{"compound": "P6/mmm BaAg5(0001) on P-4m2 AlGaAs2(100) [zincblende (110)]", "method": "r2SCAN+rVV10 with HSE06 band edges", "remark": "this method failed a lab check: a barrier's change between two metals on one substrate", "electron barrier [eV]": 1.10, "hole barrier [eV]": 0.65}
{"compound": "Rb₂CrNp₂S₆", "space_group": "C2/m", "method": "hybrid DFT (HSE06)", "calculated gap of one spin [eV]": 3.65}
{"compound": "Lu₂Mo₃O₁₂ (lutetium molybdate)", "space_group": "C2/c", "system": "for T = 600 K", "method": "DFT (r2SCAN)", "frequency below which heat is carried (50%) [cm-1]": 56, "frequency below which heat is carried (90%) [cm-1]": 687}
{"compound": "Ta6WRh", "space_group": "I4/mmm", "method": "DFT (r2SCAN)", "formation energy [eV/atom]": -0.2}
{"compound": "CaTa₂O₆ (calcium metatantalate)", "space_group": "C2/m", "system": "p-type conduction", "method": "HSE06 with spin–orbit coupling", "Seebeck coefficient at 300 K (doping 1e+18 per cm³) [μV/K]": 636, "Seebeck coefficient at 300 K (doping 1e+19 per cm³) [μV/K]": 439, "Seebeck coefficient at 300 K (doping 1e+20 per cm³) [μV/K]": 249, "Seebeck coefficient at 300 K (doping 1e+21 per cm³) [μV/K]": 115}
{"compound": "W₂Mo₂S₇Se", "space_group": "P3m1", "method": "GFN1-xTB (tight binding)", "remark": "doubtful: it relaxed to a cell whose proportions differ from the given one's by over 8%; without LO-TO splitting", "highest zone-center phonon frequency [cm-1]": 444}
{"compound": "RuAl(110)/Zr-ended orthorhombic perovskite-type SrZrO₃(010) interface", "method": "r2SCAN+rVV10 with HSE06 band edges", "electron barrier [eV]": 1.82}
{"compound": "RbLi₄NbO₅", "space_group": "P1̄", "method": "DFT (r2SCAN)", "volume [Å³/atom]": 11}
{"compound": "PuH2CP2O6", "space_group": "C2/m", "method": "r2SCAN+U", "other spins edge below the valence band top [eV]": 0.20, "other spins edge above the conduction band bottom [eV]": 1.07}
{"compound": "Mo₂Pd₃Pt", "space_group": "Pmm2", "method": "DFT (r2SCAN)", "states at the Fermi level [per eV per atom]": 0.66}
{"compound": "Sc₂ZrGaO", "space_group": "P4/mmm", "method": "DFT (r2SCAN)", "mean Bader basin volume (Sc) [Å³]": 12.1, "mean Bader basin volume (Zr) [Å³]": 17.9, "mean Bader basin volume (Ga) [Å³]": 30.1, "mean Bader basin volume (O) [Å³]": 10.9}
{"compound": "YMgAg₂", "space_group": "Fm3̄m", "method": "DFT (r2SCAN)", "interband ε2 (0.5 eV)": 77, "interband ε2 (0.75 eV)": 37, "interband ε2 (1 eV)": 18, "interband ε2 (1.25 eV)": 11, "interband ε2 (1.5 eV)": 9.2, "interband ε2 (2 eV)": 4.7}
{"compound": "Tb4IrIn", "space_group": "F-43m", "method": "DFT (r2SCAN)", "states at the Fermi level per eV per atom of its element (Tb 5d)": 0.65, "states at the Fermi level per eV per atom of its element (Ir 5d)": 0.18, "states at the Fermi level per eV per atom of its element (In 5s)": 0.013, "states at the Fermi level per eV per atom of its element (In 5p)": 0.38}
{"compound": "KRbBi2S4", "space_group": "C2", "method": "hybrid DFT (HSE06)", "remark": "without LO-TO splitting", "highest zone-center phonon frequency [cm-1]": 307}
{"compound": "wurtzite zinc monoxide", "space_group": "P6₃mc", "system": "Mn interstitial defect (Mnᵢ)", "method": "r2SCAN with HSE06 band edges", "remark": "further charges may be stable", "transition level below conduction band (+4/+3) [eV]": 2.36, "transition level below conduction band (+3/+2) [eV]": 1.95}
{"compound": "HfAgCuIn", "space_group": "F4̄3m", "system": "(110) slab, slab thickness = 9.2 Å", "method": "optB88-vdW", "remark": "doubtful", "density of states within about 0.2 eV of the Fermi level [states/eV per atom]": 0.560}
{"compound": "ScWF₆", "space_group": "R3̄", "system": "for T = 300 K", "method": "r2SCAN+U", "lattice thermal conductivity within one 100 nm grain (a) [W/(m K)]": 3.2, "lattice thermal conductivity within one 100 nm grain (b) [W/(m K)]": 3.2, "lattice thermal conductivity within one 100 nm grain (c) [W/(m K)]": 4.2}
{"compound": "Sr₃Mg₂In₄", "space_group": "C2/m", "method": "DFT (r2SCAN)", "remark": "metallic, and in good metals electrons carry most of the heat", "bulk over shear modulus": 1.52, "longitudinal sound speed [km/s]": 3.62, "transverse sound speed [km/s]": 2.15, "mean sound speed [km/s]": 2.38, "Debye temperature [K]": 225, "minimum lattice thermal conductivity [W/(m K)]": 0.45}
{"compound": "Co5Ni3", "space_group": "I-4m2", "method": "DFT (r2SCAN)", "resistivity times mean free path along worst axis [×10⁻¹⁶ Ω m²]": 9.85, "spin polarisation of current [%]": 70}
{"compound": "crystalline HfMoN2 on amorphous HfO2 with 2 O/nm² between them", "method": "r2SCAN with HSE06 band edges", "remark": "a learned potential made the glass; doubtful", "hole barrier [eV]": 3.834}
{"compound": "HfZrN", "space_group": "P3m1", "method": "DFT (r2SCAN)", "formation energy [eV/atom]": -1.4}
{"compound": "Nb₀.₇Zr₀.₃O₂.₀₁N₀.₂₂/GaN", "method": "r2SCAN with hybrid band edges", "remark": "a learned potential made the glass; this method failed a lab check: barrier for electrons", "electron barrier [eV]": 0.388}
{"compound": "MgSiAsP", "space_group": "Cc", "method": "DFT (r2SCAN)", "mean Bader basin volume (Mg) [Å³]": 7.0, "mean Bader basin volume (Si) [Å³]": 10.9, "mean Bader basin volume (As) [Å³]": 35.8, "mean Bader basin volume (P) [Å³]": 34.6}
{"compound": "Ba₂AgO₂F₂", "space_group": "I4/mmm", "method": "DFT (r2SCAN)", "states at the Fermi level [per eV per atom]": 0.085}
{"compound": "CdY₂Ag", "space_group": "Fm3̄m", "method": "DFT (r2SCAN)", "remark": "without LO-TO splitting", "highest zone-center phonon frequency [cm-1]": 145}
{"compound": "WRu₃", "space_group": "P6̄m2", "system": "for T = 600 K", "method": "DFT (r2SCAN)", "remark": "metallic, and in good metals electrons carry most of the heat; by r2SCAN, their part is 40 W/(m K) at 300 K; the lattice part leaves out scattering by electrons, so may be too high", "lattice thermal conductivity (a) [W/(m K)]": 11, "lattice thermal conductivity (b) [W/(m K)]": 11, "lattice thermal conductivity (c) [W/(m K)]": 4.8}
{"compound": "amorphous As50Sn15Sb5Te30", "method": "r2SCAN+rVV10", "remark": "a learned potential made the glass; its conductivities tend to be high", "Cahill-Pohl minimum thermal conductivity at 300 K [W/(m K)]": 0.30, "Cahill-Pohl minimum thermal conductivity at high temperature [W/(m K)]": 0.30, "longitudinal speed of sound [km/s]": 2.49, "transverse speed of sound [km/s]": 1.37}
{"compound": "GeRuS", "space_group": "Pmn2₁", "system": "for T = 600 K", "method": "DFT (r2SCAN)", "cubic forces at classical thermal displacements percent of harmonic": 18, "four phonon percent of heat carrying phonons scattering": 4, "tunnelling percent of conductivity": 3}
{"compound": "C₁₂H₉F₃N₂Si", "space_group": "P1̄", "method": "r2SCAN+rVV10", "distance to the next valence band [eV]": 0.32}
{"compound": "Ni₃P(110) contact on BaF₂(111), coincidence cell 2", "method": "r2SCAN+rVV10 with HSE06 band edges", "remark": "this method failed a lab check: a barrier's change between two metals on one substrate", "electron barrier [eV]": 3.55, "hole barrier [eV]": 5.29}
{"compound": "CuCoZrS₄", "space_group": "Imma", "method": "DFT (r2SCAN)", "quadrupole coupling size (Co) [MHz]": 13.3, "highest NQR line (Co) [MHz]": 2.84, "field gradient Vzz (Zr) [×10²¹ V/m²]": 3.63, "field gradient's asymmetry (Zr)": 0.26, "quadrupole coupling size (Zr) [MHz]": 15.5, "highest NQR line (Zr) [MHz]": 4.58}
{"compound": "CrNi₅Cu₂", "space_group": "I4/mmm", "method": "DFT (r2SCAN)", "nearest neighbours (Cr–Ni) [Å]": 2.47, "nearest neighbours (Ni–Ni) [Å]": 2.47, "nearest neighbours (Ni–Cu) [Å]": 2.49}